First-principles data

Compound  Symmetry  Case  Method  Remark  Result
Pd in place of Ni at the interface of NiSi(010) on Si(001)  -  0.84×10¹⁴ per cm²  DFT (r2SCAN)  an idealized interface; this method failed its lab check  segregation energy from bulk NiSi -0.38 eV; change in electron barrier height upon doping 0.00 eV
MoFeRuZn  F-43m  -  DFT (r2SCAN)  -  B_0 202 GPa
BaSrIrGa  R3m, No. 160  -  r²SCAN+rVV10  -  density of states at the Fermi energy including spin-orbit interaction 0.57 per eV per atom
PtCuSb2  P-3m1, No. 164  -  DFT (PBEsol)  -  elastic stiffness c13 73.13 GPa; elastic stiffness c33 195.6 GPa; elastic stiffness c44 34.50 GPa; Poisson's ratio from the Hill-averaged bulk and shear moduli 0.359; longitudinal wave velocity of the polycrystalline aggregate 3.833 km/s; polycrystalline transverse sound velocity 1.795 km/s
Mg5HgO6  C2/m  -  sX-LDA  -  calculated E_g 2.96 eV
HfTi2AlC4  Pmmm  -  DFT (r2SCAN)  -  calculated E_g 0.00 eV
LiYbBi  Pnma, No. 62  -  r²SCAN+rVV10  -  shortest Li–Bi distance 2.80 angstrom; shortest Yb–Bi distance 3.20 angstrom
Pd5AgP  P4/mmm  (101) surface, ending in half a plane of Pd over Pd and Pd  DFT (r2SCAN)  -  work function Φ 4.55 eV
α'-Sr2SiO4  -  silicon 2p3/2 core state  hybrid DFT (HSE06)  -  binding energy relative to the valence band maximum 97.85 eV
Hg3CdS4  I-42m, No. 121  -  GW (G0W0@HSE06)  -  calculated E_g 1.05 eV
Zr2CuGe  P2_1/m, No. 11  -  DFT (r2SCAN)  -  number of electrons in occupied 4p states per Ge atom 3.3; barycentre of the filled part of the Ge 4p band referenced to the Fermi energy -2.81 eV
IrP2  P21/c  (010) surface, ending in P over Ir, from the bulk band edges  hybrid DFT (HSE06)  -  surface electron affinity (EA) 4.93 eV